Calculations on Sc2HfCo3 (P4/mmm) with DFT-r2SCAN yield a sizes of spin moments (with spin-orbit coupling, Sc) of 0.34 μB, a sizes of spin moments (with spin-orbit coupling, Hf) of 0.26 μB, a sizes of spin moments (with spin-orbit coupling, Co) of 1.19 μB and a net spin moment (with spin-orbit coupling) of 1.32 μB per formula unit. With DFT-r2SCAN, we obtain for triclinic Cs₂H₂O₄Pu (P1̄) a sizes of spin moments (with spin-orbit coupling, Pu) of 3.38 μB and a net spin moment (with spin-orbit coupling) of 3.85 μB per formula unit.